| Crystal | Symmetry | System | Functional | Result |
|---|---|---|---|---|
| CdSn5Te6 | R3m, No. 160 | - | HSE06 with spin-orbit coupling | calculated E_gap 0.6 eV |
| HfTaTc4 | P6_3mc, No. 186 | - | the learned potential PET-MAD, at its own relaxed structure and not DFT's | volume V from ML-potential-only geometry optimization 16.19 Å3/atom; MLIP formation energy of the MLIP-relaxed structure -0.278 eV/atom; energy above hull after MLIP-only relaxation 144 meV/atom |
| ScGaN2 | R-3m, No. 166 | (0001) in-plane biaxial strain of -0.5% | PET-MAD-S 1.6 (machine-learned potential) | volume per atom 10 Å3/atom |
| Ba5NiCuAg3(0 2 1) surface | Cmc2_1, No. 36 | spin-unpolarized | r2SCAN | γ_surf 0.4 J m-2 |